monoclinic intermetallic Y3Pt3Ga8 [#12]; r2SCAN; optical absorption per unit volume of a small spherical particle in water between 400 and 700 nm: 14 μm²/μm³; optical absorption per unit volume of a small spherical particle in water between 700 and 1350 nm: 3.9 μm²/μm³
tetragonal intermetallic La2Cu4AgGa3 [#115]; r2SCAN; optical absorption per unit volume of a small spherical particle in water between 400 and 700 nm: 25 μm²/μm³; optical absorption per unit volume of a small spherical particle in water between 700 and 1350 nm: 5.1 μm²/μm³
orthorhombic intermetallic CaCoGa4 [#51]; r2SCAN; optical absorption per unit volume of a small spherical particle in water between 400 and 700 nm: 11 μm²/μm³; optical absorption per unit volume of a small spherical particle in water between 700 and 1350 nm: 3.3 μm²/μm³
monoclinic intermetallic YZnGa3 [#5]; r2SCAN; optical absorption per unit volume of a small spherical particle in water between 400 and 700 nm: 11 μm²/μm³; optical absorption per unit volume of a small spherical particle in water between 700 and 1350 nm: 3.7 μm²/μm³
SrAg4Ga2 [Cmmm]; r2SCAN; optical absorption per unit volume of a small spherical particle in water between 400 and 700 nm: 25 μm²/μm³; optical absorption per unit volume of a small spherical particle in water between 700 and 1350 nm: 5.3 μm²/μm³
monoclinic Y6GeSi2S3 [#12]; r2SCAN; optical absorption per unit volume of a small spherical particle in water between 400 and 700 nm: 17 μm²/μm³; optical absorption per unit volume of a small spherical particle in water between 700 and 1350 nm: 7.7 μm²/μm³
tetragonal lanthanum yttrium rhodium germanide La2YRh4Ge3 [#115]; r2SCAN; optical absorption per unit volume of a small spherical particle in water between 400 and 700 nm: 13 μm²/μm³; optical absorption per unit volume of a small spherical particle in water between 700 and 1350 nm: 6.5 μm²/μm³
cubic intermetallic HfV4Mo [#216]; r2SCAN; optical absorption per unit volume of a small spherical particle in water between 400 and 700 nm: 9.6 μm²/μm³; optical absorption per unit volume of a small spherical particle in water between 700 and 1350 nm: 3.1 μm²/μm³